DFT results

Within PBE+D3(BJ), CuAu-ordered InGaP2 (P-4m2) is found to have a cell volume V of 91.79 Å³ and a number of formula units Z of 1. Within HSE06, MoPt3 (P4/mmm) is found to have a unit cell volume of 60.03 Å³ and a number of formula units Z of 1. Within r2SCAN+D3(BJ), MoSeTe (P-6m2) is found to have a cell volume V of 136.9 Å³ and a number of formula units Z of 2. ZnCd3O8 (R-3) was studied in PBEsol, where its volume of the conventional unit cell (hexagonal axes, 36 atoms) equals 421.8 Å³. LiAuH2 (R-3m) was studied in HSE06, where its conventional cell volume (hexagonal axes) equals 129.4 Å³ and its number of atoms in the cell equals 12. Within PET-MAD-S 1.6 (machine-learned potential), WMo2N3 (P-6m2) is found to have a unit cell volume of 120.0 Å³, a number of atoms in the cell of 12 and a volume per atom of 9.998 Å³. Within r²SCAN, Ni3PtZn4 (P4/mmm) is found to have a unit-cell volume (8 atoms) of 97.92 Å³. Within r2SCAN+U, Cs2Co2O5 (C2) is found to have a volume of the unit cell (Z = 4) of 749.5 Å³. Within PET-MAD-S 1.6 (machine-learned potential), Cu2ZnZrSSe3 (P1) is found to have a conventional cell volume (Z = 1) of 177.3 Å³ and a volume per atom of 22.16 Å³. SrSiO3 (Pm-3m) was studied in BEEF-vdW, where its volume of the unit cell (5 atoms) equals 50.69 Å³. Mn3NiN (Pm-3m) was studied in rSCAN, where its cell volume V (Z = 1) equals 49.40 Å³ and its volume per atom equals 9.881 Å³. NbV3 (Fm-3m) was studied in PET-OMAD-S (machine-learned potential), where its conventional cell volume equals 225.5 Å³, its number of formula units Z equals 4 and its volume per atom equals 14.09 Å³.